orthorhombic Mg₃Rh₂In in Cmmm
functional: r²SCAN
field gradient Vzz (Rh): -1.64 ×10²¹ V/m²
field gradient's asymmetry (Rh): 0.81
field gradient Vzz (In): -13.5 ×10²¹ V/m²
field gradient's asymmetry (In): 0.50
quadrupole coupling size (In): 252 MHz
highest NQR line (In): 41.2 MHz

monoclinic KNb₁₃O₃₃ in C2/m
functional: r²SCAN
field gradient Vzz (K): 4.40 ×10²¹ V/m²
field gradient's asymmetry (K): 0.06
quadrupole coupling size (K): 6.42 MHz
highest NQR line (K): 3.21 MHz